Calculated properties

At the r2SCAN level, cubic MnRb3H6 [Fm-3m, no. 225] shows a volume of the unit cell of 656.5 Å³ and a number of atoms in the cell of 40.
At the PBE+D3(BJ) level, monoclinic AlAgCl2Br2 [Cm, no. 8] shows a volume of the unit cell (Z = 2) of 295.0 Å³.
At the r2SCAN level, cubic Cd3Sb2 [Pn-3m, no. 224] shows a volume of the unit cell of 309.4 Å³, a number of formula units Z of 2 and a volume per atom of 30.94 Å³.
At the r2SCAN level, Cs2HgSnTe4 [I-42m] shows a volume of the unit cell (Z = 2) of 649.9 Å³ and a volume per atom of 40.62 Å³.
According to vdW-DF-cx, CuSnO2 [P4mm] (remark: doubtful: it relaxed to a cell whose proportions differ from the given one's by over 8%) has a volume of the unit cell of 57.43 Å³ and a number of formula units Z of 1.
At the r2SCAN+rVV10 level, hexagonal ReMoSe4 [P-6m2, no. 187] shows a volume of the unit cell of 124.5 Å³ and a number of atoms in the cell of 6.
At the r2SCAN+SOC level, In2C [P63/mmc] shows a volume of the unit cell of 113.4 Å³ and a number of atoms in the cell of 6.
According to r2SCAN, cubic Zn2ZrTi [Fm-3m, no. 225] has a volume of the unit cell of 269.1 Å³ and a number of atoms in the cell of 16.
According to PBE, defect stannite zinc indium selenide has a volume of the unit cell of 401.6 Å³ and a number of formula units Z of 2.
According to MS2, monoclinic PbHfSr2O6 [C2/m, no. 12] has a volume of the unit cell of 283.9 Å³ and a number of atoms in the cell of 20.
According to PBEsol, wurtz-stannite GaCd2AgS4 has a volume of the unit cell of 366.6 Å³ and a number of atoms in the cell of 16.
At the r2SCAN level, hexagonal SnPdAu2 [P-6m2, no. 187] shows a volume of the unit cell of 83.03 Å³, a number of formula units Z of 1 and a volume per atom of 20.76 Å³.
At the PET-OMat-S (machine-learned potential) level, orthorhombic Cd3ZnAg4Sc8 [Fmm2, no. 42] shows a volume of the unit cell of 1336 Å³ and a number of formula units Z of 4.
According to r2SCAN, rhombohedral WZr2C2P [R3m, no. 160] has a volume of the unit cell (hexagonal axes) of 243.9 Å³ and a number of atoms in the cell of 18.
According to r2SCAN, tetragonal CdBe4Te5 [I-4m2, no. 119] has a volume of the unit cell (20 atoms) of 497.6 Å³.
At the r2SCAN level, orthorhombic Mg13Sc3 [Amm2, no. 38] shows a volume of the unit cell (Z = 2) of 731.5 Å³.
At the r2SCAN+rVV10+SOC level, SrPdSb3 [I4mm] shows a volume of the unit cell (10 atoms) of 269.7 Å³.
At the MEAM (force field) level, orthorhombic niobium (Nb) [Fddd, no. 70] (remark: doubtful: it relaxed to a cell whose proportions differ from the given one's by over 8%) shows a volume of the unit cell (8 atoms) of 144.2 Å³.
According to Stillinger-Weber (force field), orthorhombic Zn5S4Se [Imm2, no. 44] has a volume of the unit cell of 410.4 Å³ and a number of formula units Z of 2.
According to SevenNet-l3i5 (machine-learned potential), V3Fe2Co3 [Pm] has a volume of the unit cell of 91.78 Å³ and a number of formula units Z of 1.
According to PBEsol, tetragonal IrCoRuSi6 [I4mm, no. 107] has a volume of the unit cell (18 atoms) of 254.7 Å³.
According to r2SCAN, In2GaAlP4 [I-4] has a volume of the unit cell (16 atoms) of 366.1 Å³ and a volume per atom of 22.88 Å³.
At the Stillinger-Weber (force field) level, trigonal Hg2Cd2S3Se [P3m1, no. 156] shows a volume of the unit cell (8 atoms) of 205.4 Å³.
At the r2SCAN level, Pd [Fm-3m] shows a volume of the unit cell of 59.88 Å³ and a number of atoms in the cell of 4.
According to PET-OMAD-S (machine-learned potential), HfPtPd2 [P4/mmm] has a volume of the unit cell of 62.24 Å³ and a number of formula units Z of 1.
At the HSE12+SOC level, orthorhombic Ge3Si2C3 [Fmm2, no. 42] shows a volume of the unit cell (Z = 4) of 423.4 Å³.
According to PBEsol, orthorhombic SnMgCe [Pnma, no. 62] has a volume of the unit cell (Z = 4) of 313.0 Å³.
At the PBEsol level, Pb2AlNbO6 [P4/mmm] shows a volume of the unit cell of 121.3 Å³ and a number of formula units Z of 1.
According to SCAN+rVV10, tetragonal Sc4BSb2 [I4/mmm, no. 139] has a volume of the unit cell (14 atoms) of 303.7 Å³.
According to PBEsol, triclinic MoCuSe4 [P-1, no. 2] has a volume of the unit cell of 231.5 Å³, a number of atoms in the cell of 12 and a volume per atom of 19.29 Å³.
At the LDA level, Sn2SSe [Pmn21] shows a volume of the unit cell of 195.1 Å³ and a number of formula units Z of 2.
According to PBE, Au [Fm-3m] has a volume of the unit cell (4 atoms) of 71.62 Å³ and a volume per atom of 17.90 Å³.